Simulation summary

r2SCAN+SOC run on Ru4Pd4Sb3As (P-43m) finished: conventional cell volume = 214.1 Å³, number of formula units Z = 1, volume per atom = 17.84 Å³